First-principles data

compound  space group  case  functional  remark  result
Ir$_4$Cu$_3$CaO$_{12}$  Im$\bar{3}$, cubic  -  r2SCAN  metallic, and in good metals electrons carry most of the heat  bulk over shear modulus 3.13; longitudinal sound speed 6.02 km/s; transverse sound speed 2.85 km/s; mean sound speed 3.21 km/s; Debye temperature 438 K; minimum lattice thermal conductivity 1.4 W/(m K)
magnesium sesquicarbide (Mg$_2$C$_3$)  C2/m, monoclinic  -  diffusion Monte Carlo on cohesion (with LDA's fixed nodes, against r2SCAN)  -  correction by diffusion Monte Carlo to the cohesive energy -0.10 eV per atom
PaFrB$_2$O$_6$  Pmn2$_1$, orthorhombic  -  r2SCAN  -  field gradient Vzz (Fr) -7.08 ×10²¹ V/m²; field gradient's asymmetry (Fr) 0.90; field gradient Vzz (Pa) -13.5 ×10²¹ V/m²; field gradient's asymmetry (Pa) 0.41; field gradient Vzz (B) 3.05 ×10²¹ V/m²; field gradient's asymmetry (B) 0.22
CuMnY$_2$C  P4/mmm, tetragonal  -  r2SCAN  -  Neel temperature 893 K; mean field temperature 1330 K; magnon bandwidth 415 meV; fastest magnon speed 73 km/s
IrCo$_5$  Cmmm, orthorhombic  -  r2SCAN  -  absorption of a small sphere in water (400 to 700 nm) 12 μm²/μm³; absorption of a small sphere in water (700 to 1350 nm) 3.8 μm²/μm³
RuPaP  P$\bar{6}$m2, hexagonal  -  r2SCAN  -  states at the Fermi level per eV per atom of its element (Pa 6d) 0.32; states at the Fermi level per eV per atom of its element (Pa 5f) 0.57; states at the Fermi level per eV per atom of its element (Ru 4d) 0.29; states at the Fermi level per eV per atom of its element (P 3p) 0.18
FeYSi  P$\bar{6}$2m, hexagonal  -  r2SCAN  -  net magnetic moment 0.0 μB per atom
ScBiTe$_3$  R3m, rhombohedral  -  r2SCAN  -  volume 33 Å³ per atom
B2 iron monosilicide  -  -  RPA on RPBE's orbitals, for r2SCAN's lowest face  -  surface energy by the RPA 1.77 J/m²
NiTa$_5$  C2/m, monoclinic  (20$\bar{1}$)-oriented surface  r2SCAN  -  adsorption energy of whole CH4 in r2SCAN -0.12 eV
ordered Sb$_2$S$_{1.5}$Te$_{1.5}$  P2/m, monoclinic  sheet, 2 layers  LDA  -  surface ionization energy 5.1 eV
strontium selenite (SrSeO$_3$)  P2$_1$/m, monoclinic  $\mathrm{Y_{Sr}}$  r2SCAN with HSE06 band edges  -  transition level above valence band (+1/0) 3.48 eV; transition level below conduction band (+1/0) 1.67 eV
Ta2NbWC2  P3m1  (11-20) surface, 9.3 Å film  r2SCAN+SOC  -  density of states within about 0.2 eV of the Fermi level 0.589 states/eV per atom
Ca2PdO3  Immm  -  r2SCAN  -  elastic constant (C11) 170 GPa; elastic constant (C12) 30.0 GPa; elastic constant (C13) 53.3 GPa; elastic constant (C22) 372 GPa; elastic constant (C23) 81.3 GPa; elastic constant (C33) 331 GPa
Al$_5$ZnFe$_{10}$  I422, tetragonal  -  r2SCAN  -  mean Bader charge (Fe) -0.60 e; mean Bader charge (Zn) -0.97 e; mean Bader charge (Al) 1.39 e
YCaLiBr$_6$  P$\bar{3}$1c, trigonal  $\mathrm{Tm_{Ca}}$  r2SCAN+rVV10 with HSE06 band edges  further charges may be stable  emission width at 300 K (hole capture at charge 0) 0.39 eV
BaLiSbS$_3$  Pbam, orthorhombic  -  r2SCAN+rVV10  -  energy above hull 0.0 meV/atom; cohesive energy 4.05 eV/atom; density 3.85 g/cm³; formation energy with spin-orbit coupling -1.405 eV/atom
AlGeS  R$\bar{3}$m, rhombohedral  -  r2SCAN+rVV10  without LO-TO splitting  highest zone-center phonon frequency 439 cm⁻¹
ordered InAs$_{0.375}$Sb$_{0.625}$  C222, orthorhombic  -0.8% uniaxial strain along [100]  PBEsol  -  volume 25 Å³ per atom
SrAg11Zn  C2/m  -  r2SCAN  -  shear modulus 24.3 GPa; Young's modulus 66.4 GPa; Poisson ratio 0.37; density 9.01 g/cm³; hydrostatic bulk modulus 82.9 GPa; universal anisotropy index 0.69
Pb3HfSn2O9  P-3  -  r2SCAN+rVV10  -  theoretical band gap 3.3 eV
GaTa$_2$C MAX phase  -  +2.4% biaxial strain in the (0001) plane  r2SCAN  -  volume 14 Å³ per atom
Y8CTe3S3  R-3m  -  r2SCAN+rVV10  -  reflectance (450 nm) 29 %; reflectance (550 nm) 36 %; reflectance (633 nm) 39 %; reflectance (650 nm) 41 %
In2Si1.3Ge0.7O7  C2/m  random alloy  HSE06  -  theoretical band gap 4.4 eV